Calculated properties

Compound & Space group & Functional & Phonon contribution to the entropy (T = 50 K) [J/(mol K)] & Phonon contribution to the entropy (T = 100 K) [J/(mol K)] & Phonon contribution to the entropy (T = 200 K) [J/(mol K)] & Phonon contribution to the entropy (T = 298 K) [J/(mol K)] & Phonon contribution to the entropy (T = 600 K) [J/(mol K)] & Phonon contribution to the entropy (T = 1000 K) [J/(mol K)] \\
\hline
F6K3NO3Si & P63/mmc, No. 194 & r²SCAN & 43 & 123 & 251 & 347 & 550 & 715 \\
Gd2Ru2O7 & Fd-3m & r²SCAN & 16 & 56 & 145 & 222 & 389 & 524 \\